Simulation summary

ZrMoSn2S8 (zirconium molybdenum tin sulfide) (C2/m) | GGA-PBEsol | cell volume (Z = 2) 536.1 Å³
SrMg2Sb2O8 (R-3) | MACE-MPA-0 (machine-learned potential) | cell volume (hexagonal axes) 546.5 Å³ | number of atoms in the cell 39
Pt3Ru(SO4)4 (P-1) | r²SCAN | cell volume (24 atoms) 348.5 Å³
A15 tungsten | SevenNet-l3i5 (machine-learned potential) | cell volume (8 atoms) 131.7 Å³
WVC2 (P-6) | HSE06 | cell volume (12 atoms) 124.9 Å³ | volume per atom 10.41 Å³
henmilite Ca2Cu[B(OH)4]2(OH)4 (P-1) | r²SCAN | cell volume 477.3 Å³ | number of formula units Z 2
N2 O1 Ti2 (Cmc2_1) | OFR2 | cell volume 326.1 Å³ | number of atoms in the cell 20
Sr3Zr2O7 (I4/mmm) | MACE-MPA-0 (machine-learned potential) | cell volume 370.9 Å³ | number of atoms in the cell 24
BaSnS2 (barium tin sulfide) (P2_1/c) | BLYP (remark: it relaxed far from the starting structure) | cell volume 538.7 Å³ | number of atoms in the cell 16
kononovite (NaMg(SO4)F) | HSE06 | cell volume 372.2 Å³ | number of formula units Z 4
delta-hafnium nitride | r2SCAN0 | cell volume (8 atoms) 91.84 Å³
MgTiN2 (magnesium titanium nitride) (R-3m) | r2SCANh | cell volume (hexagonal axes, 12 atoms) 116.4 Å³
cubic perovskite rubidium lead trichloride (Pm-3m) | r²SCAN | cell volume 180.6 Å³ | number of formula units Z 1
Fe2 Ge1 Se5 (C2) | BEEF-vdW | cell volume (16 atoms) 425.4 Å³
TiNbMn4 intermetallic (P-3m1) | SevenNet-0 (machine-learned potential) | cell volume 155.8 Å³ | number of formula units Z 2
Br8 O2 P2 (P-1) | r2SCAN+D4 | cell volume 369.8 Å³ | number of formula units Z 1 | volume per atom 30.82 Å³
Si2GeSn (R3m) | GGA-PBEsol | cell volume (hexagonal axes, 12 atoms) 292.9 Å³
B11 Ba4 F1 O20 (Cmc2_1) | rVV10 | cell volume 1765 Å³ | number of atoms in the cell 144 | volume per atom 12.26 Å³
Rb4OBrI (I4mm) | r²SCAN | cell volume 538.5 Å³ | number of formula units Z 2 | volume per atom 38.47 Å³
Hg3 S2 Se1 (R3m) | r²SCAN | cell volume (hexagonal axes, 18 atoms) 489.5 Å³
Al3 As3 Bi1 Ga1 (R3m) | GFN1-xTB (tight binding) | cell volume (hexagonal axes) 617.4 Å³ | number of atoms in the cell 24
Ge1 Ni2 S4 (Fd-3m) | r²SCAN | cell volume (56 atoms) 933.2 Å³
Ni2AuGe (Fm-3m) | MACE-MPA-0 (machine-learned potential) | cell volume 216.5 Å³ | number of atoms in the cell 16 | volume per atom 13.53 Å³
HfZrS4 (hafnium zirconium sulfide) (Pmmn) | LDA | cell volume 233.7 Å³ | number of formula units Z 2